With r²SCAN, we obtain for Hf5Ge4 in Pnma (evaluated at temperature T = 300 K) (remark: metallic, and in good metals electrons carry most of the heat; the lattice part leaves out scattering by electrons, so may be too high) a lattice thermal conductivity along the a axis of 3.6 W/mK, a b-axis lattice thermal conductivity of 3.4 W/mK and a κ_ph ∥ c of 3.4 W/mK.
Calculations on Sc6BiSb2Te3 in C2/m with r2SCAN+rVV10 yield a 3d orbital population per Sc atom (occupied states) of 1.9, a DOS-weighted average of E − E_F over occupied Sc 3d states of -2.79 eV, a 6s orbital population per Bi atom (occupied states) of 1.7, a DOS-weighted average of E − E_F over occupied Bi 6s states of -11.62 eV, a 6p orbital population per Bi atom (occupied states) of 4.0 and a DOS-weighted average of E − E_F over occupied Bi 6p states of -3.00 eV.
Calculations on Ge0.125Si0.875/Ge0.375Si0.625 (substrate: Si(001)) with HSE06 + SOC yield a CBO (second layer relative to the first layer) of 0.0930 eV, a VBO (first layer relative to the second layer) of -0.259 eV, a theoretical band gap E_g of the first layer of 1.02 eV and a theoretical band gap E_g of the second layer of 0.856 eV.
When Sr2Fe2O5 (Pnma) is measured, the ordered moment is 4.5 μB (for Fe, 77 K). Calculations on brownmillerite Sr2Fe2O5 in Pbcm with HSE yield a highest Fe on-site moment magnitude within atom-centered spheres of 3.96 μ_B and a highest O on-site moment magnitude within atom-centered spheres of 0.12 μ_B.
Calculations on beta-Mn3Al9Si with r²SCAN yield a V/N of 14 A^3/atom.
With r2SCAN+rVV10, we obtain for orthorhombic SiSe2 in Ibam (at 300 K) a 3rd-order/2nd-order force ratio in percent for thermal displacements with classical statistics of 16, a percent 4-phonon contribution to τ⁻¹ of heat-carrying phonons of 19 and a Wigner coherence term as a percentage of total κ_L of 2.
With r²SCAN, we obtain for CrSbSe in P213 a distance to the convex hull of 95 meV per atom, an E_coh of 3.27 eV per atom, a mass density of 6.39 g/cm³ and a ΔE_f with SOC of -0.411 eV per atom.
Calculations on a (110)-oriented La2Os surface in Pnma with r²SCAN yield a surface energy per unit area of 0.9 J/m².
With r²SCAN, we obtain for SrCuH2F8 in P-1 a distance to the convex hull of 26 meV per atom, an E_coh of 3.62 eV per atom and a mass density of 3.66 g/cm³.
With r2SCAN with HSE06 band edges, we obtain for PtSi on Ga2AsSb(001) (remark: this method failed a lab check: a barrier's change between two contacts on one III–V crystal; this method failed a lab check: a barrier's change between two nitrides or other such compounds on Si or Ge) an n-SBH of 0.171 eV and a p-SBH of 0.240 eV.
Calculations on the point defect Mo_{V} in CaZrV2O8 in I-4m2 (Wyckoff position 2b at (0, 0, 0.5)) with r2SCAN with HSE06 band edges (remark: further charges may be stable) yield a ZPL energy for hole capture by the 0 charge state of 3.55 eV, a relaxation energy E_rel (hole capture, initial charge 0) of 0.99 eV, an average phonon energy for hole capture in charge state 0 of 89 meV, a lower bound on the Huang–Rhys factor S for hole capture in charge state 0 of 11.1, a classical hole capture barrier (q = 0) of 1.66 eV and an emission peak energy for radiative hole capture in charge state 0 of 2.56 eV.
With CAM-B3LYP, we obtain for chalcopyrite CuBSe2 in I-42d (ε_[001] = -4.5%, uniaxial) a theoretical lowest direct band-gap energy E_dir of 5.003 eV.
With r2SCAN+U, we obtain for MnSnF4 in P-1 a second-order elastic constant C24 of 7.8 GPa, a second-order elastic constant C25 of 8.3 GPa, a second-order elastic constant C26 of 4.6 GPa, a second-order elastic constant C34 of 4.8 GPa, a second-order elastic constant C35 of 15.0 GPa and a second-order elastic constant C36 of -0.2 GPa.
With r²SCAN, we obtain for BaMg3Zn in P63/mmc a wavelength of the dip in reflectivity of 740 nm and a R_min at the reflectivity dip of 58 %.
With r²SCAN, we obtain for a (001)-oriented MnBrF surface in Pmmn a surface energy per unit area of 0.0 J/m².
Calculations on NaYb(CO3)2 in Pmc21 with HSE yield a theoretical min. direct gap of 3.25 eV.